Computed values

Formula, Space group, Functional, Result
LaIrSbO6, P312, HSEsol, net moment per formula unit 1.00 μB
beta-silver vanadium trioxide, "Cm, #8", r2SCAN meta-GGA, magnetic moment 0.00 μB/formula unit